DFT results

At the r2SCAN level, tetragonal Y₃PdZn₂ (space group P4/mmm, #123) shows a unit cell volume of 133.0 Å³ and a number of formula units Z of 1.

According to r2SCAN, monoclinic MgCdHg₄Zn₂Te₈ (space group Cm, #8) has a unit cell volume of 1073 Å³, a number of formula units Z of 2 and a volume per atom of 33.53 Å³.